DFT results

| Compound | Symmetry | Case | Functional | Remark | Result |
|---|---|---|---|---|---|
| SnMo2Hf | P21/m | - | PET-OMat-S (machine-learned potential) | - | mean atomic volume 19 Å³ per atom |
| InLaLi2O4 | I-42m | - | LDA | - | calculated smallest direct gap 3.074 eV |
| AlGaMn2 | Pmmm | - | r2SCAN | - | average interband ε₂ between 800 and 2500 nm 34 |
| YAg5 | F-43m | - | r2SCAN | - | ε2^inter(0.5 eV) 139; ε2^inter(0.75 eV) 70; ε2^inter(1 eV) 22; ε2^inter(1.25 eV) 15; ε2^inter(1.5 eV) 18; ε2^inter(2 eV) 14 |
| Al2Na7Sb5 | P21/m | - | r2SCAN+rVV10 | - | elastic stiffness constant C46 -3.1 GPa |
| Mg2SeS | P-4m2 | - | HSEsol | - | magnetic moment 0.0 Bohr magnetons per atom |
| C14H14FNO2 | P-1 | - | r2SCAN+rVV10 | - | C 2p orbital occupancy per atom 2.8; VBM-referenced center of mass of the occupied C 2p partial DOS -4.48 eV; H 1s orbital occupancy per atom 0.7; VBM-referenced center of mass of the occupied H 1s partial DOS -4.70 eV; O 2p orbital occupancy per atom 4.6; VBM-referenced center of mass of the occupied O 2p partial DOS -3.17 eV |
| Cd3BeSe4 | P-43m | - | r2SCAN | signs depend on the cell's orientation | NLO coefficient d14 19.0 pm/V |
| B in place of Si at the interface of SiO2 on Si(001), abrupt model | - | 1.69×10¹⁴ per cm² | r2SCAN | an idealized interface; this method failed its lab check | ΔE_seg (bulk Si → interface) -0.29 eV |
| WMo2Te6 | P3m1 | - | r2SCAN+rVV10 | - | DOS effective mass md* of the conduction band 2.2 m0; NC (300 K) 8.1e+19 cm⁻³; energy distance from the lowest conduction band to the next 0.00 eV; valence-band hole effective mass 0.88 m0; mdh* 1.6 m0; effective density of states at the valence band edge at 300 K 5e+19 cm⁻³ |
| Y2CaSe2S2 | P2/m | - | r2SCAN+rVV10 | - | elastic stiffness constant C11 109 GPa; elastic stiffness constant C12 27.9 GPa; elastic stiffness constant C13 30.7 GPa; elastic stiffness constant C22 108 GPa; elastic stiffness constant C23 26.4 GPa; elastic stiffness constant C33 74.1 GPa |
| ZrNaKS3 | C2/c | - | r2SCAN + SOC | - | valence-band spin splitting 0.00 meV; spin-splitting parameter α of the valence band 0.00 eV Å; spin-orbit-induced spin splitting in the conduction band 0.00 meV; conduction-band spin-splitting coefficient α 0.00 eV Å |